NdYI6 [C2] by r2SCAN+rVV10 shifted to the HSE06 gap (remark: 4f levels left out) → optical absorption edge at 1 μm⁻¹ (direct transitions only) 3.84 eV, theoretical absorption onset energy minus bandgap 0.42 eV, optical absorption edge at 10 μm⁻¹ (direct transitions only) 4.01 eV, coefficient of direct absorption for 589 nm light 0.00 per μm, ideal solar cell efficiency for a 0.5 μm thick absorber with direct absorption only 0.3 %
trigonal Mg₆OSe₅ [P31m] by PET-OMAD-S+D3(BJ) (machine-learned potential) → θD from elastic constants 260.9 K
cubic AgAmFr₂I₆ [Fm3̄m] by HSE06 → theoretical minimum direct band gap 1.20 eV
NiAs-type PtSn by r2SCAN → phonon free energy Fph(50 K) 21 meV per atom, phonon free energy Fph(100 K) 14 meV per atom, phonon free energy Fph(200 K) -12 meV per atom, phonon free energy Fph(298 K) -50 meV per atom, phonon free energy Fph(600 K) -211 meV per atom, phonon free energy Fph(1000 K) -484 meV per atom
tetragonal Ga₂Ir₃Nb [P4/mmm] by r2SCAN → Ga 4p orbital occupancy per atom 2.2, gallium 4p band centre (filled states only, Fermi level at zero) -5.17 eV
trigonal Nb₄O₁₅Sr₅ [P3̄c1], (0001) slab, top layer Sr, then 3 O by r2SCAN → mean of the two principal surface stresses (tension positive) -0.9 N/m
TiOF2 [C2221] by r2SCAN+rVV10 → hole mass parallel to the c-axis 4.0 m0, a-axis hole mass mh,a 17 m0, hole eff. mass (b direction) 21 m0
trigonal Al₂C₂Hf₃V [P3m1] by PBEsol → E_form -0.63 eV per atom
tetragonal MnO₄SnZn [P4₁22], at 300 K by r2SCAN+U → lattice heat conductivity 6.3 W/m·K, κL (isotopically pure) 6.4 W/m·K, phonon thermal conductivity for a grain size of 100 nm 3.5 W/m·K, lattice thermal diffusivity 2.3 mm²/s, CV/V 2.71 MJ/(m³ K), heat-capacity-weighted anharmonic phonon linewidth as a percentage of frequency 2.5
Ba2SiO4 [Fddd], on the lattice of Sr2SiO4 by r2SCAN → average nearest-neighbor distance 1.861 angstrom, average of the 6 shortest interatomic distances from the Ba site 2.553 angstrom
cubic Bi₇C₁₂La₂₁Mn₈ [Fm3̄m], (100) slab, top layer half a layer of C, then 4 La and, on the other side, top layer half a layer of C, then La₅Bi₅ by r2SCAN → γ_avg 0.84 J/m^2, isotropic part of the mean tensile surface stress 0.9 N/m
tetragonal Be₅SSe₄ [P4̄m2] by HSE06 → theoretical minimum direct band gap 3.17 eV